First-principles data

PET-OMAD-S (machine-learned potential) run on Sn7STe6 in R-3m, No. 166 finished: unit cell volume (hexagonal axes, 42 atoms) = 1251 Å³